* orthorhombic RhMgPr (Pnma, No. 62): DFT-r2SCAN number of 5d electrons per praseodymium atom in filled states 2.4, occupied Pr 5d band centre relative to E_F -2.16 eV, number of 4d electrons per rhodium atom in filled states 8.7, occupied Rh 4d band centre relative to E_F -2.21 eV
* orthorhombic CoSbTe (Pmn2_1, No. 31): DFT-r2SCAN number of 5s electrons per tellurium atom in filled states 1.8, occupied Te 5s band centre relative to E_F -12.24 eV, number of 5p electrons per tellurium atom in filled states 4.2, occupied Te 5p band centre relative to E_F -4.08 eV
* tetragonal KGe2Cl5 (I4/mcm, No. 140): r2SCAN+rVV10 number of 3p electrons per potassium atom in filled states 6.0, mean energy of the filled potassium 3p states measured from the valence band edge -11.98 eV, number of 4s electrons per germanium atom in filled states 1.9, mean energy of the filled germanium 4s states measured from the valence band edge -5.28 eV, number of 4p electrons per germanium atom in filled states 1.6, number of 3p electrons per chlorine atom in filled states 5.4
* monoclinic Ga3ZnLa6 (P2_1/m, No. 11): DFT-r2SCAN number of 4s electrons per gallium atom in filled states 1.2, occupied Ga 4s band centre relative to E_F -5.88 eV, number of 4p electrons per gallium atom in filled states 2.0, occupied Ga 4p band centre relative to E_F -1.44 eV